revPBE predicts that PdCoB in Fmmm (remark: another spin order may be lower) has a total spin moment of 1.06 μB per formula unit.
DFT (r2SCAN) gives Pt3Ta in Pmmn a total spin moment of 0.00 μB per formula unit.
DFT (LDA) predicts that Ru4HgPb in P-6m2 (remark: doubtful; another spin order may be lower) has a total spin moment of 1.76 μB per formula unit.
DFT (r2SCAN) gives FeMn2Pt in P4/mmm (remark: the magnetic order is undecided) a total spin moment of 1.99 μB per formula unit.
r2SCAN+rVV10 predicts that CuTi2 in I4/mcm has a total spin moment of 0.00 μB per formula unit.
DFT (r2SCAN) predicts that BO3Ti in C2/c has a total spin moment of 1.0 μB per formula unit.
r2SCAN+U predicts that WSi2O6 in C2/c (remark: the magnetic order is undecided) has a total spin moment of 2.00 μB per formula unit.
DFT (r2SCAN) predicts that Al4Au3Pu2Si2 in Cmmm has a total spin moment of 0.00 μB per formula unit.
DFT (r2SCAN) gives Ge2PtTm in Immm (remark: 4f moments left out) a total spin moment of 0.00 μB per formula unit.
DFT (r2SCAN) predicts that HfSe in P-6m2 has a total spin moment of 0.00 μB per formula unit.
r2SCAN+rVV10 predicts that PbPtTe in P213 has a total spin moment of 0.00 μB per formula unit.
mBEEF predicts that CrCu2GaO4 in C2/m has a total spin moment of 0.00 μB per formula unit.
r2SCAN+rVV10 gives As2In3P in I-4m2 a total spin moment of 0.00 μB per formula unit.
vdW-DF-cx gives CsCl-type BrTl in Pm-3m a total spin moment of 0.00 μB per formula unit.
r2SCAN+rVV10 gives Li2BeO2 in Amm2 a total spin moment of 0.00 μB per formula unit.
DFT (PBE) gives MnPb in P213 (remark: not the ground state) a total spin moment of 3.58 μB per formula unit.
r2SCAN+rVV10 gives F3NbO in Cmcm a total spin moment of 0.00 μB per formula unit.
SCAN predicts that TiVO4 in Pnc2 has a total spin moment of 1.00 μB per formula unit.
DFT (r2SCAN) gives Ti4CuAl3 in Pmma a total spin moment of 0.00 μB per formula unit.
DFT (r2SCAN) gives Cr3O8Ti3 in R-3m a total spin moment of 8.00 μB per formula unit.
DFT (r2SCAN) predicts that MgIr2Ge in Fm-3m has a total spin moment of 0.00 μB per formula unit.
HSEsol gives MgSeTeZn in Cc a total spin moment of 0.00 μB per formula unit.
DFT (r2SCAN) predicts that Ga2HfO5 in Cc has a total spin moment of 0.00 μB per formula unit.
DFT (r2SCAN) gives As2O5PtSr in P21/c a total spin moment of 0.00 μB per formula unit.
HSEsol gives La3Si2 in P4/mbm a total spin moment of 0.58 μB per formula unit.
r2SCAN+U gives GdMoO6Sr2 in P21/c a total spin moment of 0.00 μB per formula unit.
DFT (PBEsol) predicts that BIr2Zn2 in P4/mbm has a total spin moment of 0.00 μB per formula unit.
DFT (LDA) gives Al3CoNi2Pt2 in R3m (remark: another spin order may be lower) a total spin moment of 1.27 μB per formula unit.
DFT (r2SCAN) gives CoH5Zr2 in I4/m a total spin moment of 1.35 μB per formula unit.
r2SCAN+rVV10 predicts that ThOsBr in P4/nmm has a total spin moment of 0.00 μB per formula unit.
hybrid DFT (HSE06) gives WNiCoCu in F-43m (remark: doubtful; another spin order may be lower) a total spin moment of 2.01 μB per formula unit.
r2SCAN+rVV10 predicts that CsKSc2I6 in P-6 has a total spin moment of 0.00 μB per formula unit.